Calculations on the ZrSiS(001)/SrGd2O4(001) interface with r²SCAN+rVV10 yield a minimum interfacial distance of 1.99 Å and a dipole-induced potential shift at the interface of 1.19 eV.